Within GGA-PBEsol, NiAg [R-3m] is found to have a magnetic moment per formula unit of 0.33 μB. Within r2SCAN meta-GGA, Tc₂Mo₂Ti₃ [I4/mmm, no. 139] is found to have a magnetic moment per formula unit of 0.00 μB.